First-principles data

According to r2SCAN+rVV10, MnCoAsF (Pmm2) has a conventional cell volume (Z = 18) of 979.9 Å³.

At the DFT (r2SCAN) level, Cu3Ni4Si (I4/mmm, No. 139) shows a conventional cell volume of 172.6 Å³ and a number of atoms in the cell of 16.

At the r2SCAN+rVV10 level, C7H9BrClNO4 (P-1, No. 2) shows a conventional cell volume of 485.8 Å³ and a number of atoms in the cell of 46.

At the r2SCAN+D4 level, selenium monosulfide (C2, No. 5) shows a conventional cell volume of 221.3 Å³ and a number of atoms in the cell of 8.

At the hybrid DFT (HSE06) level, zinc silicate-V shows a conventional cell volume of 559.1 Å³ and a number of atoms in the cell of 56.

At the hybrid DFT (HSE06) level, Sn2AlTaO6 (R-3) shows a conventional cell volume (hexagonal axes) of 359.6 Å³ and a number of formula units Z of 3.

According to DFT-PBE, CuCaOS (Pmmm, No. 47) has a conventional cell volume (Z = 1) of 67.13 Å³.

At the DFT (r2SCAN) level, ordered Ba0.5Sr0.5Pd2 (F-43m, No. 216) shows a conventional cell volume of 500.4 Å³ and a number of atoms in the cell of 24.

At the DFT-PBE level, AlGaP2 (R3m, No. 160) shows a conventional cell volume (hexagonal axes) of 500.6 Å³, a number of formula units Z of 6 and a volume per atom of 20.86 Å³.

According to PBE+D3(BJ), PtTiS2Se2 (P2/m, No. 10) has a conventional cell volume of 118.4 Å³ and a number of atoms in the cell of 6.

According to DFT-PBEsol, IrW (P4/mmm, No. 123) has a conventional cell volume of 29.50 Å³, a number of atoms in the cell of 2 and a volume per atom of 14.75 Å³.

At the DFT (r2SCAN) level, Pb3V2O8 (R-3m) shows a conventional cell volume (hexagonal axes) of 566.3 Å³ and a number of formula units Z of 3.

According to PET-MAD-S 1.6 (machine-learned potential), LaMgAg (I4/mmm) (remark: doubtful: it relaxed to a cell whose proportions differ from the given one's by over 8%) has a conventional cell volume (12 atoms) of 312.2 Å³.

At the MACE-MPA-0 (machine-learned potential) level, layered perovskite Ta2SrK2O7 shows a conventional cell volume of 358.2 Å³ and a number of formula units Z of 2.

According to DFT (r2SCAN), Ti5Si3B (P63/mcm, No. 193) has a conventional cell volume (18 atoms) of 250.9 Å³.

At the DFT (r2SCAN) level, Pb5S4Se (I4/m) shows a conventional cell volume of 544.5 Å³ and a number of atoms in the cell of 20.

At the DFT (r2SCAN) level, BaCd3Al2Si2O10F2 (C2) shows a conventional cell volume of 533.6 Å³ and a number of formula units Z of 2.

At the PBE+D3 level, InBN2 (P-4m2, No. 115) shows a conventional cell volume of 40.09 Å³ and a number of formula units Z of 1.

At the DFT (r2SCAN) level, Cs3RbNa2BiAs (P3m1) shows a conventional cell volume (8 atoms) of 346.1 Å³.

At the DFT (LDA) level, GaBAsSb (Pmm2, No. 25) shows a conventional cell volume of 80.74 Å³, a number of atoms in the cell of 4 and a volume per atom of 20.19 Å³.

According to DFT (r2SCAN), zinc-blende iron mononitride has a conventional cell volume (Z = 4) of 74.52 Å³.

At the DFT (r2SCAN) level, Hf3Y3La (Amm2, No. 38) shows a conventional cell volume (Z = 4) of 790.8 Å³ and a volume per atom of 28.24 Å³.

According to rev-vdW-DF2, SnMgGe2O4 (I4mm, No. 107) has a conventional cell volume of 247.9 Å³ and a number of atoms in the cell of 16.

At the LDA+U level, ZnBi2ZrO6 (R3) shows a conventional cell volume (hexagonal axes, Z = 3) of 387.0 Å³ and a volume per atom of 12.90 Å³.

According to PET-OMAD-S (machine-learned potential), LuOF (R-3m) has a conventional cell volume (hexagonal axes) of 228.6 Å³ and a number of formula units Z of 6.

At the r2SCAN+D4 level, CuSBr (P21/c, No. 14) shows a conventional cell volume of 287.3 Å³, a number of atoms in the cell of 12 and a volume per atom of 23.94 Å³.

At the DFT-PBEsol level, Sc5Zr2WN8 (C2/m) shows a conventional cell volume (32 atoms) of 352.6 Å³.

According to r2SCAN+U, CsCr(SO4)2 (C2/m) has a conventional cell volume (Z = 2) of 362.2 Å³.

According to DFT-PBEsol, BiLaLi2Te4 (P2/m, No. 10) has a conventional cell volume (Z = 1) of 235.0 Å³.

According to DFT-PBEsol, rock-salt LaTe (Fm-3m) has a conventional cell volume of 260.9 Å³, a number of atoms in the cell of 8 and a volume per atom of 32.62 Å³.

According to PBE+U, SnCo4BaO7 (I-4, No. 82) has a conventional cell volume of 345.5 Å³ and a number of formula units Z of 2.

At the r2SCAN+D3(BJ) level, Sc6S2Se2Te5 (C2/m, No. 12) shows a conventional cell volume of 814.0 Å³ and a number of atoms in the cell of 30.